First-principles data

Y<sub>8</sub>GeSi<sub>3</sub>Te<sub>4</sub> in R-3m
functional: r2SCAN+rVV10
average interband contribution to Im(ε) in the 800–2500 nm range: 13

Ba<sub>4</sub>Hf<sub>3</sub>O<sub>9</sub>F<sub>2</sub> in P4/nmm
functional: HSE06 hybrid DFT
calculated smallest valence-to-conduction band separation at the same k-point: 5.33 eV

MnFeCoSb in F-43m
functional: r2SCAN+SOC
Mn orbital moment for magnetization along the a axis: 0.016 μB
Fe orbital moment for magnetization along the a axis: -0.009 μB
Co orbital moment for magnetization along the a axis: 0.031 μB

InCrVF<sub>6</sub> in P312
functional: r2SCAN+U
K/G: 3.07
compressional wave velocity: 3.93 km s⁻¹
v<sub>t</sub>: 1.87 km s⁻¹
average elastic wave velocity v<sub>m</sub>: 2.11 km s⁻¹
Debye temperature (Θ<sub>D</sub>): 247 K
glass limit of κ<sub>lat</sub>: 0.66 W/(m K)

MgMn<sub>7</sub>H<sub>6</sub> in Fm-3m
functional: r2SCAN meta-GGA
volume: 9 Å³ per atom

C<sub>4</sub>N<sub>5</sub>S<sub>3</sub> in P-1
functional: r2SCAN+rVV10
elastic stiffness C44: 12.1 GPa
elastic stiffness C55: 15.8 GPa
elastic stiffness C66: 16.6 GPa
elastic stiffness C14: 4.8 GPa
elastic stiffness C15: 3.8 GPa
elastic stiffness C16: 4.5 GPa

Ba<sub>2</sub>YInSe<sub>5</sub> in Cmc2<sub>1</sub>
functional: r2SCAN+rVV10
average frequency weighted by the Ba partial VDOS: 86 cm-1
average frequency weighted by the Y partial VDOS: 140 cm-1
average frequency weighted by the In partial VDOS: 122 cm-1
average frequency weighted by the Se partial VDOS: 130 cm-1

AgCu<sub>2</sub>AsTe<sub>4</sub> in I-42m
functional: r2SCAN+rVV10
K/G: 2.98
compressional wave velocity: 3.61 km s⁻¹
v<sub>t</sub>: 1.74 km s⁻¹
average elastic wave velocity v<sub>m</sub>: 1.96 km s⁻¹
Debye temperature (Θ<sub>D</sub>): 193 K
glass limit of κ<sub>lat</sub>: 0.43 W/(m K)

Pmc2<sub>1</sub> InGaN<sub>2</sub> (110) [wurtzite (10-10)] on C2/m HgCdO<sub>2</sub> (100)
functional: r2SCAN+rVV10
work of separation: 1.35 J/m2
shortest interatomic distance across the interface: 1.88 angstrom
interfacial dipole shift: 0.711 eV

Fe<sub>2</sub>AlGe in P4/mmm
functional: r2SCAN meta-GGA
Im ε<sub>inter</sub> at ħω = 0.5 eV: 36
Im ε<sub>inter</sub> at ħω = 0.75 eV: 28
Im ε<sub>inter</sub> at ħω = 1 eV: 20
Im ε<sub>inter</sub> at ħω = 1.25 eV: 16
Im ε<sub>inter</sub> at ħω = 1.5 eV: 21
Im ε<sub>inter</sub> at ħω = 2 eV: 16

Sc<sub>2</sub>GaN<sub>3</sub> in C2/m, at the lattice parameters of Sc<sub>2</sub>InN<sub>3</sub>
functional: r2SCAN meta-GGA
calculated electronic band gap: 1.1 eV

Co₃TmB₂ in P6/mmm, hexagonal
functional: r2SCAN meta-GGA
Tm 5d partial density of states at the Fermi level per eV per Tm atom: 0.18
Co 3d partial density of states at the Fermi level per eV per Co atom: 0.44
B 2p partial density of states at the Fermi level per eV per B atom: 0.18